Compound; Space group; Theory; Result
delafossite copper indium oxide; -; DFT (r2SCAN); "cell volume (hexagonal axes) 165.1 Å³; number of formula units Z 3"
C4 Mo1 Si2 W1; P3m1; HISS; "volume of the conventional unit cell (8 atoms) 89.74 Å³; volume per atom 11.22 Å³"
Bi1 Sb3 Zr2; P2₁/m; DFT (r2SCAN); "unit cell volume (12 atoms) 298.4 Å³; volume per atom 24.87 Å³"
B2 Bi4 O9; P2₁/c; B3LYP; "cell volume 864.6 Å³; number of atoms in the cell 60; volume per atom 14.41 Å³"
Nd2PdPb; Pnma; DFT (r2SCAN); volume of the conventional unit cell (16 atoms) 454.4 Å³
Rb2Cs2Se3S3; Cm; DFT (PBE); "cell volume 721.8 Å³; number of atoms in the cell 20; volume per atom 36.09 Å³"
BiTiS2; R-3m; DFT (r2SCAN); "volume of the conventional unit cell (hexagonal axes) 264.8 Å³; number of formula units Z 3"
sulvanite Cu3NbSe4; P-43m; DFT (r2SCAN); cell volume (Z = 1) 181.6 Å³
Ge1 Hf4 N2 P1; P6̄m2; DFT (PBEsol); "cell volume (8 atoms) 116.8 Å³; volume per atom 14.61 Å³"
H1 Mn1 Rh2; Pnma; DFT (r2SCAN); cell volume (16 atoms) 176.5 Å³
F4 Rb2 Sr1; Pbam; r2SCAN+rVV10; "unit cell volume 287.8 Å³; number of formula units Z 2; volume per atom 20.56 Å³"
HfZrMoN3; P3m1; DFT (LDA); conventional cell volume (12 atoms) 129.0 Å³
B3 P1 S6; R3; r2SCAN+rVV10; cell volume (hexagonal axes, 30 atoms) 740.7 Å³
As5 Bi2 O48 Pr11 V6; C2; DFT (r2SCAN); volume of the unit cell (144 atoms) 2144 Å³
Eu2 H6 Ir1; Fm3̄m; DFT (r2SCAN); "cell volume V 425.5 Å³; number of atoms in the cell 36"
Co1 In1; Pm3̄m; DFT (r2SCAN); "unit cell volume (2 atoms) 30.04 Å³; volume per atom 15.02 Å³"
C₄H₂S₄; P1; rev-vdW-DF2; "volume of the conventional unit cell 152.1 Å³; number of atoms in the cell 10"
C1 Ga1 Li1 O4; Pnma; DFT (PBEsol); "cell volume 233.2 Å³; number of formula units Z 4"
BaS3; Aea2; DFT (r2SCAN); "cell volume (16 atoms) 457.8 Å³; volume per atom 28.61 Å³"
C₁₂H₁₆Cd₅Cl₂N₂₈O₂; P1̄; r2SCAN+rVV10; unit cell volume (65 atoms) 774.8 Å³
Pt6 Ta1 V1; Cmmm; PET-OMat-S (machine-learned potential); "conventional cell volume (Z = 2) 247.2 Å³; volume per atom 15.45 Å³"
Cs1 Pb1 Sb1; P6₃mc; DFT (r2SCAN); "unit cell volume 263.2 Å³; number of formula units Z 2"
Fe3Ag3Au2; P4/mmm; DFT (r2SCAN); "unit cell volume 123.3 Å³; number of formula units Z 1"
S8 Sn2 Ta1 Ti1; P2/m; rVV10; "volume of the unit cell 267.7 Å³; number of atoms in the cell 12; volume per atom 22.31 Å³"
Al1 N6 W3; P6₃/mcm; DFT (r2SCAN); "conventional cell volume 384.8 Å³; number of atoms in the cell 40; volume per atom 9.620 Å³"
MgGa2C2; P3; DFT (r2SCAN); "volume of the conventional unit cell 1118 Å³; number of atoms in the cell 75; volume per atom 14.90 Å³"
Ga2Al2N3As; Cm; PET-MAD-S 1.6 (machine-learned potential); "unit cell volume 212.6 Å³; number of formula units Z 2"
Te1 Y3 Zn1; C2/m; r2SCAN+rVV10; "unit-cell volume 539.4 Å³; number of atoms in the cell 20"
Ge1 Pd1 Pt14; Cmmm; DFT (r2SCAN); "unit cell volume 493.1 Å³; number of atoms in the cell 32; volume per atom 15.41 Å³"
Nb1 O7 V2; Pa3̄; DFT (r2SCAN); unit cell volume (40 atoms) 668.8 Å³
BaTaBiO6; P312; PBEsol+U; "cell volume 148.2 Å³; number of atoms in the cell 9; volume per atom 16.46 Å³"
Ga2 O8 Sr3 Ti1; Pc; DFT (r2SCAN); "unit cell volume 359.5 Å³; number of atoms in the cell 28"